{"compound": "Sc4MgAg", "space_group": "P4/mmm", "method": "r2SCAN", "states at the Fermi level per eV per atom of its element (Sc 3d)": 0.75, "states at the Fermi level per eV per atom of its element (Ag 4d)": 0.052}
{"compound": "Ni4ErP2", "space_group": "P42/mnm", "method": "r2SCAN", "states at the Fermi level per eV per atom of its element (Er 5d)": 0.50, "states at the Fermi level per eV per atom of its element (Ni 3d)": 0.83, "states at the Fermi level per eV per atom of its element (P 3p)": 0.38}
{"compound": "Ir2La6O", "space_group": "P21/c", "method": "r2SCAN", "states at the Fermi level per eV per atom of its element (La 5d)": 0.79, "states at the Fermi level per eV per atom of its element (La 4f)": 0.082, "states at the Fermi level per eV per atom of its element (Ir 5d)": 0.23, "states at the Fermi level per eV per atom of its element (O 2p)": 0.049}
{"compound": "Nb2Se2S", "space_group": "P21/m", "method": "r2SCAN", "states at the Fermi level per eV per atom of its element (Nb 4d)": 0.70, "states at the Fermi level per eV per atom of its element (Se 4p)": 0.16, "states at the Fermi level per eV per atom of its element (S 3p)": 0.072}
{"compound": "Bi2Au2Sr", "space_group": "I4/mmm", "method": "r2SCAN+rVV10", "states at the Fermi level per eV per atom of its element (Sr 4d)": 0.23, "states at the Fermi level per eV per atom of its element (Au 5d)": 0.090, "states at the Fermi level per eV per atom of its element (Bi 6s)": 0.053, "states at the Fermi level per eV per atom of its element (Bi 6p)": 0.56}
{"compound": "CrCuSrSe3", "space_group": "Cmcm", "method": "r2SCAN", "states at the Fermi level per eV per atom of its element (Sr 4d)": 0.009, "states at the Fermi level per eV per atom of its element (Cu 3d)": 0.052, "states at the Fermi level per eV per atom of its element (Cr 3d)": 0.11, "states at the Fermi level per eV per atom of its element (Se 4p)": 0.045}
{"compound": "Fe3WP6O24", "space_group": "R3", "method": "r2SCAN+U", "states at the Fermi level per eV per atom of its element (Fe 3d)": 0.052, "states at the Fermi level per eV per atom of its element (W 5d)": 0.010, "states at the Fermi level per eV per atom of its element (P 3p)": 0.005, "states at the Fermi level per eV per atom of its element (O 2p)": 0.24}
{"compound": "Ga3Ru2Li", "space_group": "Cmmm", "method": "r2SCAN", "states at the Fermi level per eV per atom of its element (Ru 4d)": 0.59, "states at the Fermi level per eV per atom of its element (Ga 4s)": 0.017, "states at the Fermi level per eV per atom of its element (Ga 4p)": 0.19}